CaHf$_8$Sn$_7$S$_{24}$ [Pm] was studied in r²SCAN+rVV10, where its net magnetic moment equals 0.00 μB per formula unit. WMoN$_4$ [Imm2] was studied in r2SCAN meta-GGA, where its magnetic moment equals 0.00 μB per formula unit. Sr$_3$Ag$_4$Sn$_4$ [Immm] was studied in r²SCAN+rVV10, where its total magnetic moment equals 0.00 μB per formula unit. Lu2MnSe4 [Fd-3m] was studied in r2SCAN meta-GGA, where its magnetic moment equals 0.00 μB per formula unit. Within r2SCAN meta-GGA, LiZrSe$_2$ [P-3m1] is found to have a total magnetic moment per formula unit of 0.00 μB. Within r²SCANh, B2 RuAl is found to have a total spin moment of 0.00 μB per formula unit. Within RPBE, almandine garnet Fe$_3$Al$_2$Si$_3$O$_{12}$ is found to have a net moment per formula unit of 4.0 μB. Within r2SCAN meta-GGA, AcMg$_2$Cd$_4$ [I4/mmm] is found to have a magnetic moment of 0.00 μB per formula unit. ScP$_2$ [P2$_1$/c] was studied in r2SCAN meta-GGA, where its net moment equals 0.00 μB per formula unit. Li$_2$Sn$_2$S$_3$ [R-3m] was studied in r²SCAN+rVV10, where its net moment per formula unit equals 0.00 μB. Within r²SCAN+rVV10, RbOsOBr$_4$ [C2/m] is found to have a magnetic moment of 0.00 μB/formula unit. TiNbAl$_2$ [Cmmm] was studied in r2SCAN meta-GGA, where its magnetic moment equals 0.00 μB/formula unit. Within optB86b-vdW, CoFe$_2$O$_4$ [Fd-3m] is found to have a total spin moment of 5.00 μB/formula unit. Within r²SCAN+rVV10, KLi$_4$Sb$_4$ [Immm] is found to have a magnetic moment of 0.00 μB per formula unit. La$_2$Th [P-3m1] was studied in r2SCAN meta-GGA, where its total spin moment equals 0.00 μB per formula unit. SrH [P-3m1] was studied in HSEsol, where its net moment equals 0.00 μB/formula unit.